According to DFT-r2SCAN, rhombohedral francium lutetium selenide FrLuSe<sub>2</sub> in R-3m (biaxial ε<sub>∥</sub> = +0.8%, (10-10) plane) has a static dielectric constant of 13.
According to DFT-PBEsol, hexagonal cesium iron iodide CsFeI<sub>3</sub> in P6<sub>3</sub>/mmc (FM) has a net magnetic moment of 0.8 μB per atom.
According to DFT-HSE06, tetragonal intermetallic Ba<sub>2</sub>InBi<sub>5</sub> in I4mm (-3.6% strain along [110], no Poisson relaxation) has a computed band gap of 0.0 eV.
At the r2SCAN+U level, monoclinic gallium aluminum vanadium oxide Ga<sub>2</sub>AlVO<sub>6</sub> in C2/c shows a mean electron effective mass of 30.00 electron masses.
According to r2SCAN+rVV10, triclinic C<sub>24</sub>H<sub>10</sub>F<sub>10</sub>Hg in P-1 has an energy above hull of 359 meV/atom, a cohesive energy of 5.23 eV/atom, a density of 2.37 g/cm³ and a formation energy with spin-orbit coupling of -0.388 eV/atom.
At the r2SCANh level, cubic barium tantalum oxide BaTaO<sub>3</sub> in Pm-3m shows a density of 8.93 g/cm³ and an energy above competing phases of 60 meV/atom.
According to DFT-r2SCAN, rhombohedral lanthanum carbide La<sub>3</sub>C in R-3m has a density of states within about 0.2 eV of the Fermi level of 1.145 states/eV per atom, a mean Fermi velocity of 2.700 10⁵ m/s, a Drude plasma energy (mean over directions) of 3.298 eV, a Drude plasma energy (in the basal plane) of 3.606 eV, a Drude plasma energy (along c) of 2.574 eV and a resistivity times mean free path, ρλ (mean over directions) of 16.71 10⁻¹⁶ Ω m².
At the DFT-r2SCAN level, tetragonal strontium zinc silicide SrZn<sub>4</sub>Si<sub>3</sub> in P4/mmm shows a formation energy of -0.2 eV per atom.
According to DFT-r2SCAN, antiperovskite IrMn<sub>3</sub>N has a states at Fermi level with spin-orbit coupling of 0.32 per eV per atom and a cohesive energy with spin-orbit coupling of 4.67 eV/atom.
At the DFT-r2SCAN level, trigonal C<sub>2</sub>NTi<sub>3</sub> in P-3m1 shows a density of 5.07 g/cm³, an energy above competing phases of 7 meV/atom, a cohesive energy of 7.01 eV/atom and a states at Fermi level of 0.22 per eV per atom.
At the DFT-r2SCAN level, Ir4PdAl5 in P4/mmm shows an elastic constant (C11) of 425 GPa, an elastic constant (C12) of 120 GPa, an elastic constant (C13) of 173 GPa, an elastic constant (C33) of 296 GPa, an elastic constant (C44) of 127 GPa and an elastic constant (C66) of 125 GPa.
At the DFT-PBEsol level, monoclinic silver bismuth selenide Ag<sub>3</sub>BiSe<sub>4</sub> in C2/m shows a volume of 22 Å³ per atom.